crystal  symmetry  theory  result
TiW2Ta3  P4/mmm  DFT-PBEsol  conventional cell volume 100.3 Å³; number of formula units Z 1; volume per atom 16.71 Å³
stannite SnHgCu2Se4  I-42m  DFT-r2SCAN  volume of the conventional unit cell 394.9 Å³; number of formula units Z 2; volume per atom 24.68 Å³
cotunnite-type CaF2  -  DFT-r2SCAN  cell volume (Z = 4) 147.2 Å³
L21-AlNi2Ti  -  EAM (force field)  volume of the unit cell 222.7 Å³; number of formula units Z 4
TiWC2  R-3m  MACE-MPA-0 (machine-learned potential)  unit cell volume (hexagonal axes) 121.9 Å³; number of formula units Z 3
Nb2Ta2C3S2  R-3m  r²SCAN+D4  volume of the conventional unit cell (hexagonal axes, 27 atoms) 368.8 Å³
EuGeRuO6  P312  DFT-r2SCAN  unit-cell volume 110.8 Å³; number of atoms in the cell 9
TbVO8Se2  P2_1/m  DFT-r2SCAN  unit cell volume 627.4 Å³; number of atoms in the cell 48
Mo3Ti  Fm-3m  r²SCAN+SOC  unit cell volume (Z = 4) 249.0 Å³
Al6P5As  P-4m2  r²SCAN+D3(BJ)  unit cell volume 248.5 Å³; number of atoms in the cell 12; volume per atom 20.71 Å³
SnNi4Mg2Sb  P4/mmm  DFT-r2SCAN  conventional cell volume 114.0 Å³; number of atoms in the cell 8
RbHgTlCl6  P312  DFT-PBEsol  volume of the conventional unit cell 289.9 Å³; number of formula units Z 1
Mg3Be4Se2Te5  R3m  DFT-r2SCAN  cell volume (hexagonal axes) 1063 Å³; number of atoms in the cell 42; volume per atom 25.30 Å³
FeCo4Al5  P4/mmm  DFT-PBEsol  unit cell volume (Z = 1) 112.8 Å³; volume per atom 11.28 Å³
Pb3Sn3STe5  Cm  PET-OMAD-S (machine-learned potential)  unit cell volume 740.9 Å³; number of formula units Z 2; volume per atom 30.87 Å³
Mg4Pb2I11Br  Pm  PBEsol+D3(BJ)  unit cell volume (18 atoms) 585.2 Å³; volume per atom 32.51 Å³
PbIr  Cmcm  DFT-PBEsol  volume of the unit cell (Z = 4) 165.7 Å³; volume per atom 20.71 Å³
Bi2CaO4  C2/m  DFT-r2SCAN  unit cell volume 242.6 Å³; number of formula units Z 2
1T-HfSe2  P-3m1  PBE+D3(BJ)  cell volume 72.66 Å³; number of formula units Z 1; volume per atom 24.22 Å³
CuPtMg2Ba  P4/nmm  DFT-r2SCAN  unit cell volume 224.5 Å³; number of formula units Z 2
HfGeSi2O8  Immm  SevenNet-0 (machine-learned potential)  unit cell volume (Z = 2) 231.8 Å³; volume per atom 9.659 Å³
SrLaMg2Co  P4/mmm  DFT-r2SCAN  unit-cell volume 141.6 Å³; number of formula units Z 1
B2NSb  P-4m2  DFT-r2SCAN  unit cell volume 47.98 Å³; number of formula units Z 1
GaInP2  P3m1  GFN1-xTB (tight binding)  unit cell volume 96.45 Å³; number of atoms in the cell 4; volume per atom 24.11 Å³